orthorhombic Cu2NiF5 (No. 63) by r²SCAN+U => 50 K vibrational entropy 21.6 J/(mol K), 100 K vibrational entropy 68.0 J/(mol K), 200 K vibrational entropy 156.0 J/(mol K), 298 K vibrational entropy 222.4 J/(mol K), 600 K vibrational entropy 352.8 J/(mol K), 1000 K vibrational entropy 452.8 J/(mol K)